{"compound": "La4ZnSn3", "space_group": "Pmm2", "method": "r2SCAN", "logarithmic volume derivative of the magnetic moment": -0.54, "bulk modulus of elasticity [GPa]": 55.2}
{"compound": "HfZr3Fe8", "space_group": "R3m", "method": "r2SCAN", "logarithmic volume derivative of the magnetic moment": 1.12, "bulk modulus of elasticity [GPa]": 138}
{"compound": "Tm5Sb3", "space_group": "P63/mcm", "method": "r2SCAN+rVV10", "remark": "4f moments left out", "logarithmic volume derivative of the magnetic moment": 2.53, "bulk modulus of elasticity [GPa]": 77.5}
{"compound": "La6NiSn2", "space_group": "P-62m", "method": "r2SCAN", "logarithmic volume derivative of the magnetic moment": 4.60, "bulk modulus of elasticity [GPa]": 41.5}